Simulation summary

Ga3BNP3 [No. 8] by DFT (r2SCAN) => unit-cell volume 247.2 Å³, number of formula units Z 2